Computed values

r²SCAN predicts that Mg2Si (Fm-3m) has an energy above hull of 0.0 meV/atom, a cohesive energy of 2.90 eV/atom and a density of 2.00 g/cm³. Experiment gives it a density of 1.95 g/cm³.
r2SCAN+rVV10 gives monoclinic Tl$_2$Rb$_2$GeO$_4$ (P2$_1$/m, no. 11) an energy above hull of 0.0 meV/atom, a cohesive energy of 3.95 eV/atom, a density of 6.56 g/cm³ and a formation energy with spin-orbit coupling of -1.502 eV/atom.
r2SCAN+rVV10 predicts that orthorhombic Ba$_2$OBr$_2$ (Ibam, no. 72) has an energy above hull of 0.0 meV/atom, a cohesive energy of 4.80 eV/atom and a density of 4.83 g/cm³.
r2SCAN+U gives monoclinic ZnMn$_2$(PO$_4$)$_2$·H$_2$O (P2$_1$/c, no. 14) an energy above hull of 0.0 meV/atom and a density of 3.67 g/cm³.
r2SCAN+rVV10 predicts that tetradymite (Bi14Te13S8) (R-3) has an energy above hull of 17 meV/atom, a cohesive energy of 2.98 eV/atom, a density of 7.23 g/cm³ and a formation energy with spin-orbit coupling of -0.239 eV/atom.
r²SCAN gives Ra4NpN5 (I4) an energy above hull of 36 meV/atom, a cohesive energy of 4.16 eV/atom, a density of 9.18 g/cm³ and a formation energy with spin-orbit coupling of -0.780 eV/atom.
r2SCAN+rVV10 gives KLu5S8 (C2/m) an energy above hull of 27 meV/atom, a cohesive energy of 5.72 eV/atom and a density of 5.63 g/cm³.
r²SCAN gives Y3Ag3TeS8 (R-3m) an energy above hull of 51 meV/atom, a cohesive energy of 4.33 eV/atom, a density of 4.73 g/cm³ and a formation energy with spin-orbit coupling of -1.201 eV/atom.